DFT results

We ran r²SCAN on HgPd3 in P6_3/mmc, hexagonal and found that its cell volume is 129.4 Å³ and its number of formula units Z is 2.
When AlLaSi2 in P-3m1, trigonal is calculated with optPBE-vdW, the unit cell volume is 176.2 Å³ and the number of formula units Z is 2.